Task: estimate the r2SCAN with HSE06 band edges result for C substituting for O (CO) in erbium(III) phosphate (ErPO$_{4}$) [I4$_{1}$/amd] (remark: further charges may be stable).
Answer: ZPL (h⁺ capture at q = -1) 4.19 eV, lattice relaxation energy for hole capture by the -1 charge state 1.08 eV, average phonon energy for hole capture in charge state -1 83 meV, lower bound to the Huang-Rhys S factor for hole capture at a centre in charge state -1 13.0, classical activation energy for non-radiative capture of a hole by the defect with charge -1 2.24 eV and peak photon energy emitted if hole capture by the -1 charge state is radiative 3.11 eV

Q: What does r2SCAN with HSE06 band edges give for Sb substituting for Ge (SbGe) in Ag$_{2}$BeGeS$_{4}$ [I$\bar{4}$]?
A: The ZPL (h⁺ capture at q = 0) is 1.36 eV, the lattice relaxation energy for hole capture by the 0 charge state is 0.44 eV, the average phonon energy for hole capture in charge state 0 is 33 meV, the lower bound to the Huang-Rhys S factor for hole capture at a centre in charge state 0 is 13.3, the classical activation energy for non-radiative capture of a hole by the defect with charge 0 is 0.49 eV and the peak photon energy emitted if hole capture by the 0 charge state is radiative is 0.93 eV.

Q: What does r2SCAN with HSE06 band edges give for a Ca antisite on the Ba site (CaBa) in barium calcium tungsten oxide (Ba$_{2}$CaWO$_{6}$) [I4/m]?
A: The 0–0 transition energy for electron capture starting from charge state +1 is 3.47 eV, the Franck–Condon shift for electron capture at charge +1 is 1.45 eV, the average phonon energy for electron capture in charge state +1 is 52 meV, the lower bound on the Huang–Rhys factor S for electron capture in charge state +1 is 27.7, the classical energy barrier to non-radiative electron capture by the defect in charge state +1 is 0.70 eV and the emission peak energy for radiative electron capture in charge state +1 is 2.02 eV.

Task: estimate the r2SCAN with HSE06 band edges result for C substituting for O (CO) in RbDyO$_{2}$ [R$\bar{3}$m] (remark: further charges may be stable).
Answer: 0–0 transition energy for electron capture starting from charge state +1 2.98 eV

Q: What does r2SCAN+rVV10 with HSE06 band edges give for F substituting for Te (FTe) in Cd$_{3}$BeTe$_{4}$ [P$\bar{4}$3m]?
A: The ZPL (h⁺ capture at q = 0) is 1.33 eV, the lattice relaxation energy for hole capture by the 0 charge state is 1.22 eV, the average phonon energy for hole capture in charge state 0 is 13 meV, the lower bound to the Huang-Rhys S factor for hole capture at a centre in charge state 0 is 90.8 and the classical activation energy for non-radiative capture of a hole by the defect with charge 0 is 0.00 eV.

Task: estimate the r2SCAN+rVV10 with HSE06 band edges result for F on O's site in C9H8O4S [P-1] (site 2i at 0.24 0.61 0.89).
Answer: ZPL (h⁺ capture at q = 0) 1.88 eV, lattice relaxation energy for hole capture by the 0 charge state 0.21 eV, average phonon energy for hole capture in charge state 0 137 meV, peak photon energy emitted if hole capture by the 0 charge state is radiative 1.67 eV and full width at half maximum of the emission band at 300 K for hole capture at charge 0 0.40 eV

Q: What does r2SCAN with HSE06 band edges give for a P vacancy defect (VP) in Mg$_{2}$SnGeP$_{4}$ [I$\bar{4}$]?
A: The ZPL (h⁺ capture at q = -1) is 1.21 eV, the lattice relaxation energy for hole capture by the -1 charge state is 0.28 eV, the average phonon energy for hole capture in charge state -1 is 24 meV, the lower bound to the Huang-Rhys S factor for hole capture at a centre in charge state -1 is 11.9, the classical activation energy for non-radiative capture of a hole by the defect with charge -1 is 0.77 eV and the peak photon energy emitted if hole capture by the -1 charge state is radiative is 0.93 eV.

Q: What does r2SCAN+rVV10 with HSE06 band edges give for a H vacancy defect (VH) in C$_{6}$H$_{7}$BrO$_{3}$ [P2$_{1}$2$_{1}$2$_{1}$] (Wyckoff position 4a (0.18, 0.22, 0.18)) (remark: further charges may be stable)?
A: The ZPL (h⁺ capture at q = -1) is 3.32 eV, the lattice relaxation energy for hole capture by the -1 charge state is 0.83 eV, the average phonon energy for hole capture in charge state -1 is 99 meV, the classical activation energy for non-radiative capture of a hole by the defect with charge -1 is 1.85 eV, the peak photon energy emitted if hole capture by the -1 charge state is radiative is 2.49 eV and the full width at half maximum of the emission band at 300 K for hole capture at charge -1 is 0.69 eV.